First-principles data

[r2SCAN+rVV10] Cs3RbTe4 (space group Pm): computed VBM–CBM gap = 1.3 eV
[r2SCAN] Sc₄Pt₇Ga₆ (space group Im3̄m, No. 229): computed VBM–CBM gap = 0.0 eV
[PBE] β-cesium lead triiodide, +2% biaxial strain in the (001) plane: computed VBM–CBM gap = 1.7 eV
[r2SCAN] RbSnF3 (space group P63mc): computed VBM–CBM gap = 4.8 eV
[r2SCAN] Cu₇Mn₂O₈ (space group C2/m, No. 12): computed VBM–CBM gap = 0.0 eV
[HSE06] ordered Na₂.₅Li₀.₅BP₂ (space group P1̄, No. 2): computed VBM–CBM gap = 2.9 eV
[PBEsol] SnGe₂Se₃ (space group P3̄m1, No. 164), +1% biaxial strain in the (0001) plane: computed VBM–CBM gap = 0.0 eV
[r2SCAN+rVV10] MnScSb2O6 (space group P-1): computed VBM–CBM gap = 1.0 eV
[HSE06] CsYMo₂O₈ (space group P3̄m1, No. 164): computed VBM–CBM gap = 5.6 eV
[HSE06] NaZnAs (space group P63/mmc): computed VBM–CBM gap = 1.2 eV
[DD-r2SCANH with spin-orbit coupling] Tl₃NbS₄ (space group I4̄3m, No. 217): computed VBM–CBM gap = 3.0 eV; vs experiment: optical gap = 2.5 eV (optical transmittance edge)
[PBE] LuVS₄ (space group I4₁/amd, No. 141): computed VBM–CBM gap = 0.6 eV
[r2SCAN+rVV10] Al₂GeS₄ (space group P3̄m1, No. 164): computed VBM–CBM gap = 1.5 eV
[PBEsol] KFeTe₂ (space group C2/c, No. 15), +3% biaxial strain in the (010) plane: computed VBM–CBM gap = 0.3 eV
[HSE06] cadmium diarsenide (space group I4₁22, No. 98): computed VBM–CBM gap = 0.9 eV; vs experiment: band gap = 1.0 eV (298 K)
[PBEsol] delafossite cuprous aluminate (space group R3̄m, No. 166), -0.5% biaxial strain in the (0001) plane: computed VBM–CBM gap = 1.9 eV